Y8GaP3Se4 (space group R-3m)
functional: r2SCAN
unscreened plasma energy of free electrons: 3.37 eV
least unscreened plasma energy over polarisations: 3.17 eV
lowest plasmon: 16.50 eV
sunlight absorbed by an opaque piece: 63 %
daylight through a 10 nm film: 63 %
width of hyperbolic range: 0.00 eV

Ni3O8 (space group R-3)
functional: HSE06
largest spin moment on one atom: 1.472 μB

V3SnN (space group Cmcm, orthorhombic)
functional: r2SCAN
states at the Fermi level: 0.48 per eV per atom

Sc6Ni5Sn (space group Cmmm, orthorhombic)
functional: r2SCAN
states at Fermi level with spin-orbit coupling: 0.69 per eV per atom

Fr2RbEuCl6 (space group R-3m, rhombohedral)
functional: r²SCAN+rVV10
magnetic moment: 0.60 μB/atom

yavapaiite-type BaHf(PO4)2, (101) surface plane, outermost layer O, subsurface O and 2 O, from the bulk band edges
functional: HSE06
surface ionization energy: 8.65 eV

Na2RhF6 (space group P-31m, trigonal)
functional: HSE06
computed gap between filled and empty levels: 2.143 eV
largest spin moment on one atom: 0.797 μB

NH4ZnBP2O8 (space group P-1, triclinic)
functional: r2SCAN
electrons per atom (filled shells, N 2p): 4.2
band centre from the valence band top (filled shells, N 2p): -6.85 eV
electrons per atom (filled shells, H 1s): 0.4
band centre from the valence band top (filled shells, H 1s): -6.95 eV
electrons per atom (filled shells, Zn 3d): 9.9
band centre from the valence band top (filled shells, Zn 3d): -3.56 eV